DFT (PBE) run on SnO [Pbca] finished: magnetic moment per formula unit = 0.00 μB
DFT (r2SCAN) run on Sr2PtInO6 [Fm-3m] finished: total spin moment = 0.99 μB per formula unit
DFT (r2SCAN) run on layered LiCoO2 finished: total magnetic moment = 0.00 μB per formula unit
HISS run on NbVBr6 [I4/mmm] finished: net moment = 0.00 μB/formula unit
DFT (r2SCAN) run on Y8GaAl2 [C2/m] finished: magnetic moment per formula unit = 0.83 μB
DFT (r2SCAN) run on Pb2MnNiO5 [Ima2] (remark: another spin order may be lower) finished: magnetic moment = 5.00 μB/formula unit
mBJ run on MgNiO2 [R-3m] finished: total spin moment = 0.00 μB per formula unit
hybrid DFT (HSE06) run on Ba4Ge5Si3O20 [P1] finished: net moment per formula unit = 0.00 μB
r²SCAN+U run on AlVO4 [P-1] finished: magnetic moment = 0.00 μB/formula unit
DFT (r2SCAN) run on HfTaCuGeSi2S [P4/nmm] finished: total magnetic moment per formula unit = 0.00 μB
DFT (r2SCAN) run on LaIrC2 [P41] finished: net moment per formula unit = 0.00 μB
DFT (r2SCAN) run on Cs2RbFeF6 [I4/m] (remark: another spin order may be lower) finished: magnetic moment per formula unit = 5.0 μB
r²SCAN+rVV10 run on MnFe4 [Fmmm] (remark: other calculations of this phase find no net moment) finished: magnetic moment = 10.13 μB per formula unit
PBE+U run on Ca2FeVO6 [C2/m] finished: net moment = 0.00 μB per formula unit
DFT (r2SCAN) run on Cu2NiTe4 [Imma] finished: net magnetic moment per formula unit = 0.26 μB
DFT (LDA) run on CrBiO3 [Pm-3m] finished: magnetic moment = 0.00 μB/formula unit
DFT (PBEsol) run on Sc2GeN [P63/mmc] finished: magnetic moment = 0.00 μB/formula unit
r²SCAN+rVV10 run on AgBiTe2 [R-3m] finished: magnetic moment per formula unit = 0.00 μB
DFT (r2SCAN) run on TaPd8 [I4/mmm] finished: magnetic moment = 0.00 μB per formula unit
DFT (r2SCAN) run on GdPt2Si2 [P4/nmm] (remark: the magnetic order is undecided) finished: net magnetic moment per formula unit = 0.00 μB
DFT (PBE) run on W3Mn [R-3m] (remark: doubtful; another spin order may be lower) finished: magnetic moment per formula unit = 1.41 μB
DFT (r2SCAN) run on YFe2H4 [I41/a] finished: magnetic moment per formula unit = 5.44 μB
r²SCAN+rVV10 run on AgHf2Se4 [P2/c] finished: magnetic moment = 0.00 μB per formula unit
DFT (PBE) run on LiCaNi3In [P63mc] finished: net magnetic moment = 0.00 μB/formula unit
DFT (r2SCAN) run on Li7CuF9 [Cm] (remark: the magnetic order is undecided) finished: magnetic moment per formula unit = 1.00 μB
DFT (r2SCAN) run on τ-Co21Al2B6 finished: total spin moment = 26.05 μB/formula unit
DFT (r2SCAN) run on Li4Cu2PdO5 [Pmmm] finished: net moment = 0.00 μB/formula unit
DFT (r2SCAN) run on Mo4ReN3 [P3m1] finished: total spin moment = 0.00 μB per formula unit
DFT (r2SCAN) run on Ti9SbS16 [P-3m1] (remark: the magnetic order is undecided) finished: total magnetic moment = 0.88 μB per formula unit
DFT (r2SCAN) run on Mn2FeMoO6 [P1] finished: magnetic moment per formula unit = 4.0 μB
DFT (r2SCAN) run on Zn3In2S6 [P2/m] finished: magnetic moment = 0.00 μB/formula unit
DFT (LDA) run on Fe2Ni3Cu [P4/mmm] (remark: another spin order may be lower) finished: total spin moment = 6.97 μB/formula unit